First-principles data

## sulvanite Cu3VS4 [P-43m]
PBE results
total spin moment: 0.00 μB per formula unit

## Rb2NiAs2O7 [#18]
r²SCAN results
remark: another spin order may be lower
total spin moment: 2.00 μB per formula unit